{"compound": "TaCr2B6", "space_group": "P6/mmm", "method": "DFT (r2SCAN)", "average net Bader charge per Ta atom [e]": 1.59, "average net Bader charge per Cr atom [e]": 1.12, "average net Bader charge per B atom [e]": -0.64}
{"compound": "BaCrN2", "space_group": "Cmce", "method": "hybrid DFT (HSE06)", "calculated lowest direct bandgap [eV]": 0.75}
{"compound": "WPt3", "space_group": "Pm-3m", "method": "AM05", "remark": "without LO-TO splitting", "highest optical phonon frequency at Γ [cm-1]": 163}
{"compound": "Ba2Ag2CuMgF14", "space_group": "C2/c", "method": "DFT (r2SCAN)", "m_e*[010] [m₀]": 30}
{"compound": "BaWSe4", "space_group": "I41/a", "method": "DFT (LDA)", "E_form [eV/atom]": -0.75}
{"compound": "AgCd2GaO4", "space_group": "I-42m", "method": "DFT (r2SCAN)", "lowest Γ-point phonon frequency excluding acoustic modes (imaginary reported as negative) [cm-1]": 36.22}
{"compound": "Ac5Ta2O12", "space_group": "C2/m", "method": "r²SCAN shifted to the HSE06 gap", "c-axis refractive index at 589 nm": 1.94, "index of refraction for b-polarized light (589 nm)": 2.07, "refractive index along a* (λ = 589 nm)": 2.08}
{"compound": "RuAl12", "space_group": "Im-3", "method": "DFT (r2SCAN)", "reflectance at 450 nm [%]": 73, "reflectance at 550 nm [%]": 71, "reflectance at 633 nm [%]": 72, "reflectance at 650 nm [%]": 72}
{"compound": "LaTlS2", "space_group": "R-3m", "method": "DFT (r2SCAN)", "calculated E_g (direct) [eV]": 2.916}
{"compound": "Ba2AgLiTe2F2", "space_group": "P-4m2", "system": "sheared by +2.25% between the [001] and [100] axes", "method": "evGW@r²SCAN", "calculated E_gap [eV]": 3.70}
{"compound": "Ga3PAs2", "space_group": "Imm2", "method": "PET-MAD-S 1.6 (machine-learned potential)", "E_form [eV/atom]": -0.46}
{"compound": "ZrSiO4", "space_group": "I41/amd", "system": "vacancy of O next to interstitial H", "method": "DFT (r2SCAN)", "complex binding energy ((V_O-H_i)^3+ from V_O^2+ + H_i^+, energy released on pairing) [eV]": -0.12, "complex binding energy ((V_O-H_i)^- from V_O^0 + H_i^-, energy released on pairing) [eV]": 0.66, "complex binding energy ((V_O-H_i)^2- from V_O^- + H_i^-, energy released on pairing) [eV]": 0.96, "complex binding energy ((V_O-H_i)^3- from V_O^2- + H_i^-, energy released on pairing) [eV]": 0.72}
{"compound": "SrZnBi2", "space_group": "I4/mmm", "method": "HSE06+SOC", "Seebeck coefficient α at 300 K without doping [uV/K]": -6, "Seebeck coefficient α at 600 K without doping [uV/K]": -33, "Seebeck coefficient α at 900 K without doping [uV/K]": -43}
{"compound": "CaPdIO6", "space_group": "P-31c", "method": "r²SCAN shifted to the HSE06 gap", "calculated absorption onset relative to the band gap [eV]": 0.00, "photon energy at which the direct absorption coefficient reaches 10 μm⁻¹ [eV]": 2.69, "α at 589 nm (direct transitions only) [per μm]": 0.00, "ideal solar cell efficiency for a 0.5 μm thick absorber with direct absorption only [%]": 13.8}
{"compound": "AgAlSeTe", "space_group": "I212121", "method": "DFT-PBEsol", "lowest Γ-point phonon frequency excluding acoustic modes (imaginary reported as negative) [cm-1]": 24.41}
{"compound": "Ba2Si3O8", "space_group": "P2_1/c", "system": "P incorporated on the Si sublattice (PSi), site multiplicity 4, Wyckoff letter e, coordinates 0.15 0.18 0.39", "method": "DD-RSH-CAM", "E(+/-) - E_VBM [eV]": 6.97, "E_CBM - E(+/-) [eV]": 1.78}
{"compound": "a-HfO2 covered by largely disordered PtTl, interfacial oxygen 2 nm⁻²", "method": "r²SCAN with HSE06 band edges", "remark": "a learned potential made the glass; doubtful", "Schottky barrier height for holes [eV]": 2.671}
{"compound": "RbNa2TlI4", "space_group": "P2/m", "method": "hybrid DFT (HSE06)", "calculated E_gap [eV]": 3.89}
{"compound": "K4Y3USe8", "space_group": "R-3m", "method": "r²SCAN+rVV10", "N_V (300 K) [per cm³]": 8.7e+19, "energy separation to the next valence band of the same spin [eV]": 0.00, "magnitude of the VBM offset between spin channels [eV]": 2.07}
{"compound": "SrZr4(AsO4)6", "space_group": "R-3", "system": "Sr vacancy", "method": "r²SCAN with HSE06 band edges", "E(2+/+) - E_VBM [eV]": 0.23, "E_CBM - E(2+/+) [eV]": 6.18, "E(-/2-) - E_VBM [eV]": 1.73, "E_CBM - E(-/2-) [eV]": 4.67}
{"compound": "Li2B2S5", "space_group": "Cmcm", "method": "DFT (r2SCAN)", "zz component of the Li electric-field-gradient tensor in its principal axis system [×10²¹ V/m²]": 0.128, "Li quadrupolar asymmetry parameter η_Q": 0.51, "Li quadrupolar coupling constant C_Q (absolute value) [MHz]": 0.124, "highest pure quadrupole resonance frequency of lithium [MHz]": 0.065, "zz component of the B electric-field-gradient tensor in its principal axis system [×10²¹ V/m²]": 2.35, "B quadrupolar asymmetry parameter η_Q": 0.22}
{"compound": "NbV2W3Mo6", "space_group": "Cmmm", "method": "DFT (r2SCAN)", "volume-specific absorption cross-section σ_abs/V of a small sphere in H₂O (400–700 nm) [μm²/μm³]": 10, "volume-specific absorption cross-section σ_abs/V of a small sphere in H₂O (700–1350 nm) [μm²/μm³]": 3.8}
{"compound": "Pb2Bi2Se5", "space_group": "P-3m1", "system": "electrons in the conduction band", "method": "HSE06+SOC", "peak thermoelectric power factor per relaxation time at 300 K [×10¹⁰ W/(m K² s)]": 1.6, "peak thermoelectric power factor per relaxation time at 600 K [×10¹⁰ W/(m K² s)]": 6.4, "peak thermoelectric power factor per relaxation time at 900 K [×10¹⁰ W/(m K² s)]": 20}
{"compound": "Sc2InAlN4", "space_group": "R3m", "method": "rev-vdW-DF2", "volume per atom [Å³ per atom]": 11.1}
{"compound": "Au6GaSi", "space_group": "P-1", "method": "DFT (r2SCAN)", "closest Au–Si contact distance [Å]": 2.43, "closest Au–Ga contact distance [Å]": 2.57}
{"compound": "SrCaVF6", "space_group": "P-31c", "method": "r²SCAN+U", "zz component of the F electric-field-gradient tensor in its principal axis system [×10²¹ V/m²]": 3.84, "F quadrupolar asymmetry parameter η_Q": 0.63}
{"compound": "Cu5GaGe", "space_group": "Cmcm", "method": "DFT (r2SCAN)", "germanium 4s occupation number per atom": 1.5, "Ge 4s-band center vs. E_F (occupied states) [eV]": -9.02, "germanium 4p occupation number per atom": 3.3, "Ge 4p-band center vs. E_F (occupied states) [eV]": -3.87}
{"compound": "Zr3Mo3SiC5", "space_group": "R3m", "method": "isotropic Eliashberg theory in r²SCAN", "r2SCAN-based critical temperature within the isotropic Migdal–Eliashberg formalism [K]": 15.1}
{"compound": "Mn3ZnGe2", "space_group": "P6/mmm", "system": "on the lattice of Mn3SnGe2", "method": "DFT (r2SCAN)", "remark": "doubtful", "orbital magnetic moment of the most magnetic element [μB]": 0.004}
{"compound": "La3BS6", "space_group": "Cmc2_1", "method": "DFT (r2SCAN)", "CBM effective mass [m₀]": 1.30}
{"compound": "ZrRhAu", "space_group": "I4mm", "method": "DFT (r2SCAN)", "electronic DOS at the Fermi energy [per eV per atom]": 0.69}
{"compound": "TiTa2CN2", "space_group": "P3m1", "method": "PET-OMat-S (machine-learned potential)", "volume per atom [Å³ per atom]": 10.8}